With r²SCAN+U, we obtain for a rhombohedral molybdenum oxide Mo2O3(01-12) slab [R-3c, no. 167] a surface energy σ of 1.54 J m-2.

Calculations on a cubic cesium gallium oxide CsGaO2(100) slab [Fd-3m, no. 227] with r²SCAN (remark: perhaps lowered by a distortion) yield a surface energy σ of 0.78 J m-2.

Calculations on an orthorhombic Zr-Pd-Pt compound ZrPd2Pt(010) slab [Cmcm, no. 63] with r²SCAN yield a surface energy σ of 1.76 J m-2.

With r²SCAN+SOC, we obtain for a tetragonal cesium fluoride CsF2(001) slab [I4/mmm, no. 139] (10.7 Å film) a surface energy σ of 0.20 J m-2.

With r²SCAN, we obtain for a tetragonal Ta2BeSiO8(112) slab [I-4m2, no. 119] a surface energy σ of 1.43 J m-2.

Calculations on a monoclinic In-Bi compound In4Bi3(113) slab [P2_1/m, no. 11] with r²SCAN+rVV10 yield a surface energy σ of 0.53 J m-2.

With r²SCAN, we obtain for a monoclinic palladium telluride Pd5Te2(010) slab [C2/m, no. 12] a surface energy σ of 0.63 J m-2.

Calculations on the (0001) surface of Sc2SiI2 [R-3m] with r²SCAN yield a surface energy σ of 0.03 J m-2.

Calculations on a cubic Cu-Zn-Al compound CuZnAl(100) slab [F-43m, no. 216] with r²SCAN yield a surface energy σ of 0.85 J m-2.

Calculations on a monoclinic CaGeP2O8(311) slab [C2/c, no. 15] (terminated by O over a half layer of O and O) with r²SCAN yield a surface energy σ of 0.72 J m-2.

With optB86b-vdW, we obtain for a tetragonal Cu2PSe4(101) slab [I-42m, no. 121] (4.8 Å film) (remark: doubtful: it includes the strain energy of another functional's geometry) a surface energy σ of 0.37 J m-2.

Calculations on the (301) surface of Ru2O5 [C2/c] with r²SCAN yield a surface energy σ of 1.14 J m-2.